First-principles data

Nd2MgRuO6 [P2_1/c, monoclinic] was studied in r²SCAN, where its unit cell volume equals 241.6 Å³ and its number of formula units Z equals 2. monoclinic double perovskite Sr2ScNbO6 was studied in r²SCAN, where its unit cell volume (20 atoms) equals 261.8 Å³. Within GGA-PBE, yttrium orthotantalate [Pbcn, orthorhombic] is found to have a unit cell volume of 313.0 Å³ and a number of formula units Z of 4. Within r²SCAN, CoNiAl2 [Fm-3m, cubic] is found to have a unit cell volume (16 atoms) of 187.2 Å³. Within GGA-PBEsol, MgAu2Zn [Immm] is found to have a unit cell volume (8 atoms) of 129.4 Å³ and a volume per atom of 16.17 Å³. Ba2OsH6 [Fm-3m] was studied in HSE, where its unit cell volume (Z = 4) equals 517.9 Å³. Mo7Ru [Im-3m] was studied in SevenNet-l3i5 (machine-learned potential), where its unit cell volume equals 252.0 Å³ and its number of formula units Z equals 2. MgO [Fm-3m] was studied in r2SCAN+D3(BJ), where its unit cell volume (Z = 4) equals 72.75 Å³ and its volume per atom equals 9.094 Å³. NaCu2NbS4 [Ama2, orthorhombic] was studied in r²SCAN, where its unit cell volume (Z = 4) equals 765.1 Å³ and its volume per atom equals 23.91 Å³. Within HSE, FrAgSnF6 [P312] is found to have a unit cell volume of 208.1 Å³ and a number of atoms in the cell of 9. Within PW91, HfMoCP [P3m1, trigonal] is found to have a unit cell volume (Z = 1) of 55.44 Å³ and a volume per atom of 13.86 Å³. beta-manganous sulfide [F-43m, cubic] was studied in r2SCANh, where its unit cell volume equals 174.2 Å³ and its number of atoms in the cell equals 8. La2OCl4 [P2_1/m, monoclinic] was studied in r²SCAN, where its unit cell volume (Z = 2) equals 331.1 Å³. Within HSE, ScInY2N4 [C2/m, monoclinic] is found to have a unit cell volume of 211.0 Å³, a number of formula units Z of 2 and a volume per atom of 13.19 Å³. Within PET-MAD-S 1.6 (machine-learned potential), sodium aluminum tetrafluoride [Cmcm, orthorhombic] is found to have a unit cell volume of 283.5 Å³ and a number of formula units Z of 4. Within MACE-MPA-0 (machine-learned potential), LuCoC [P4_2/mmc, tetragonal] is found to have a unit cell volume (6 atoms) of 84.91 Å³. Mo2AsP [Pmm2, orthorhombic] was studied in OFR2, where its unit cell volume equals 182.2 Å³, its number of formula units Z equals 3 and its volume per atom equals 15.19 Å³. Within optB86b-vdW, SrZnGaGe2 [I-4m2, tetragonal] is found to have a unit cell volume (10 atoms) of 216.3 Å³. Within ωB97X, Ca2SeF2 [I4/mmm] is found to have a unit cell volume of 178.7 Å³ and a number of atoms in the cell of 10. SrCu2As2 [P-3m1, trigonal] was studied in GGA-PBEsol, where its unit cell volume equals 100.4 Å³ and its number of atoms in the cell equals 5. Within r²SCAN, V2NbGa2 [P4/mbm, tetragonal] is found to have a unit cell volume of 148.9 Å³ and a number of atoms in the cell of 10. dinickel silicide [Pnma, orthorhombic] was studied in r²SCAN, where its unit cell volume (12 atoms) equals 127.8 Å³ and its volume per atom equals 10.65 Å³. AuTeI [P2_1/c, monoclinic] was studied in r2SCAN+D4, where its unit cell volume equals 402.2 Å³ and its number of formula units Z equals 4. SnGe4SeTe4 [Cm] was studied in r2SCAN+rVV10, where its unit cell volume equals 547.1 Å³ and its number of formula units Z equals 2. In2GeS [I-42d] was studied in r²SCAN, where its unit cell volume equals 444.6 Å³ and its number of atoms in the cell equals 16. KNaTl2Cl4 [P2/m] was studied in r²SCAN, where its unit cell volume equals 239.4 Å³ and its number of formula units Z equals 1. Within r²SCAN, MnPd2In [Fm-3m, cubic] is found to have a unit cell volume (16 atoms) of 259.2 Å³. YGa2 [P6/mmm] was studied in MACE-MPA-0 (machine-learned potential), where its unit cell volume (Z = 1) equals 63.47 Å³. Ba3Ca2Au4 [C2/m, monoclinic] was studied in r²SCAN, where its unit cell volume (Z = 2) equals 591.5 Å³ and its volume per atom equals 32.86 Å³. La2PtGe3 [Pmm2, orthorhombic] was studied in r2SCAN+SOC, where its unit cell volume (Z = 1) equals 139.7 Å³. Within MACE-MPA-0 (machine-learned potential), ordered LaSe0.5S1.5 [Pc, monoclinic] is found to have a unit cell volume of 286.0 Å³ and a number of atoms in the cell of 12. LiYAuIn [F-43m, cubic] was studied in SCAN, where its unit cell volume equals 311.3 Å³ and its number of atoms in the cell equals 16.